R-3m PdCoO2(01-12) on C2/c V2Se9(110); r2SCAN+rVV10 with HSE06 band edges (remark: this method failed a lab check: a barrier's change between two metals on one substrate); n-type Schottky barrier height: 0.85 eV; p-type Schottky barrier height: 0.69 eV
I4/mmm Ca4As2O(001) on Fd-3m Si(110), fit 3; r2SCAN+rVV10; interface separation energy: 0.952 J m⁻²; shortest distance across the interface: 2.57 Å; interface dipole potential step ΔV: -2.78 eV
trigonal La2GeBr2 (P-3m1, no. 164), +1.12% shear, axes [1-100] and [11-20]; HSE06+D3; average nearest-neighbour interatomic distance: 3.067 Å; shortest bond length from Br to its first coordination sphere: 3.087 Å; longest Br bond length in the first coordination shell: 3.092 Å
Fe5CoPd4 (Pmmm); PBEsol+DMFT; largest screened d-shell local moment in the paramagnetic phase: 2.774 Bohr magnetons; instantaneous d-shell moment (maximum over sites): 2.912 Bohr magnetons
TaON(100) [P2_1/c]/Bi2Se3(0001) [R-3m] heterostructure; r2SCAN+rVV10 with HSE06 band edges; VBO (TaON − Bi2Se3): -1.58 eV
alpha-trisilicon tetranitride (P31c, no. 159), CB electrons; r2SCAN with spin–orbit coupling; thermoelectric power at 300 K and a carrier density of 1e+18 cm⁻³: -527 μV/K; thermoelectric power at 300 K and a carrier density of 1e+19 cm⁻³: -331 μV/K; thermoelectric power at 300 K and a carrier density of 1e+20 cm⁻³: -150 μV/K; thermoelectric power at 300 K and a carrier density of 1e+21 cm⁻³: -53 μV/K
tetragonal CeNi2P2 (I4/mmm, no. 139); PBEsol; unit-cell parameter a: 3.888 Å; cell length c: 9.378 Å; D_calc: 7.484 g cm⁻³; average nearest-neighbour interatomic distance: 2.413 Å
rhombohedral VFe4AlSi2(0001) surface (R-3m, no. 166), terminated by half a plane of Fe, with Al beneath; r²SCAN; E_vac − E_F: 4.53 eV